Computed values

| Crystal | Space group | Case | Theory | Remark | Result |
|---|---|---|---|---|---|
| Y2Ru3Ge | R-3m | - | r2SCAN meta-GGA | - | real relative permittivity (n² − k²) at 633 nm -8.0; imaginary relative permittivity (2nk) at 633 nm 20 |
| Y$_{10}$In$_3$As$_3$ | P$\bar{6}$2m, #189 | - | r2SCAN meta-GGA | - | ω$_p$ 1.20 eV; √⟨v_F²⟩ 2.11 ×10⁵ m/s; ρλ 81.0 ×10⁻¹⁶ Ω m²; plasma frequency along the direction where it is lowest 1.05 eV; maximum plasma frequency 1.27 eV; ρ × λ (best axis) 78.9 ×10⁻¹⁶ Ω m² |
| Ba$_3$Al$_2$Se$_6$ | C2/c, #15 | - | r2SCAN+rVV10 | - | calculated direct band gap 3.00 eV |
| Ag$_2$ZnSiTe$_4$ | I$\bar{4}$, #82 | - | HSE06 + SOC | - | intrinsic electrical conductivity divided by the relaxation time at 900 K 0.00078 ×10¹⁸ per Ω m s |
| PbI$_2$ monolayer contacted by Zn (0001) | - | - | r2SCAN+rVV10 | - | work per unit area to rigidly separate the interface 0.260 J m⁻²; interlayer spacing at the contact 3.531 Å; work function Φ of the contact 4.337 eV; vacuum level shift on adding the 2D layer -0.188 eV |
| MnSnAl | P4$_2$/mmc, #131 | lattice fixed to that of MnGaAl | DFT (PBEsol) | - | magnetic moment 0.42 μB per atom |
| La$_3$Cu$_2$B$_2$N$_3$ | I4/mmm, #139 | - | r2SCAN meta-GGA | - | bulk modulus B$_0$ 137 GPa |
| Ra$_2$MgMoO$_6$ | Fm$\bar{3}$m, #225 | - | r2SCAN meta-GGA | without LO-TO splitting | highest optical phonon frequency at Γ 745 cm⁻¹ |